Formula, Symmetry, Case, Method, Defect electron-phonon coupling strength (Huang-Rhys S)
GaTeI, #62, zinc on the gallium site, "the study of a defect (r²SCAN+rVV10, along one configuration coordinate)", 33.3